r²SCAN predicts that BaH₂ (Fm-3m) has a volume of the unit cell (Z = 4) of 253.2 Å³ and a volume per atom of 21.10 Å³.
r²SCAN predicts that Li₃O₆SbZn₂ (C2/m) has a unit cell volume of 230.4 Å³ and a number of formula units Z of 2.
r²SCAN gives Ba3Au2Ge4 (C2/m) a cell volume (Z = 2) of 508.1 Å³.
SevenNet-0 (machine-learned potential) predicts that AlIn₅P₆ (Pm) has a cell volume of 305.1 Å³, a number of formula units Z of 1 and a volume per atom of 25.42 Å³.
r²SCAN gives Li₄Se (I4₁/amd) a volume of the conventional unit cell (Z = 4) of 410.4 Å³.
r2SCAN+rVV10 gives Ag₄Bi₂Mg (C2/m) a volume of the conventional unit cell of 3163 Å³ and a number of formula units Z of 20.
SG4 gives BeMg₆S₈Zn (Amm2) a unit-cell volume of 665.5 Å³ and a number of atoms in the cell of 32.
vdW-DF-cx gives F₂Mg (P6₃/mmc) a unit cell volume (Z = 2) of 82.56 Å³.
GGA-PBEsol predicts that AuGe₄ (P3₁21) has a unit cell volume (15 atoms) of 289.0 Å³ and a volume per atom of 19.26 Å³.
BLYP predicts that PbTi₃ (Pm-3m) has a cell volume of 78.56 Å³ and a number of atoms in the cell of 4.
r2SCAN+U gives Cr₃F₁₂Li₄ (Pnnn) a unit-cell volume of 411.5 Å³ and a number of formula units Z of 2.
optB86b-vdW gives tetragonal OPb a cell volume V of 80.16 Å³ and a number of atoms in the cell of 4.
GGA-PBEsol gives FePt₄Zn₃ (I4/mmm) a unit cell volume of 222.7 Å³, a number of atoms in the cell of 16 and a volume per atom of 13.92 Å³.
r²SCAN predicts that Cr₅Rh₆Sn (Immm) has a unit cell volume of 339.1 Å³, a number of atoms in the cell of 24 and a volume per atom of 14.13 Å³.
rVV10 predicts that Al₂I₆Sn (R3) has a unit cell volume (hexagonal axes, 27 atoms) of 1092 Å³.
HSE06+D3(BJ) gives C₉H₇N₃ (P-1) a unit cell volume (38 atoms) of 398.8 Å³.
GGA-PBE predicts that HfNBr (Pmmn) has a cell volume (6 atoms) of 145.5 Å³ and a volume per atom of 24.25 Å³.
r²SCAN gives AuLaZn₂ (Amm2) a unit-cell volume (Z = 4) of 328.8 Å³.
r2SCAN+rVV10 predicts that AgK₂Se₄V (Fddd) has a volume of the conventional unit cell of 1833 Å³, a number of formula units Z of 8 and a volume per atom of 28.64 Å³.
r²SCAN predicts that Na₂NiO₂Rb (I4/mmm) has a conventional cell volume of 201.3 Å³ and a number of formula units Z of 2.
r²SCAN gives AgAsY (P6₃/mmc) a volume of the conventional unit cell of 126.3 Å³ and a number of formula units Z of 2.
r²SCAN predicts that Al₃GaN₄ (R3m) has a conventional cell volume (hexagonal axes) of 256.0 Å³, a number of formula units Z of 3 and a volume per atom of 10.66 Å³.
HSE gives Hf₃MoN₄ (I4/mmm) a cell volume V of 179.4 Å³ and a number of formula units Z of 2.
revPBE+D3(BJ) predicts that AlCu (P4/mmm) has a cell volume (Z = 1) of 25.16 Å³.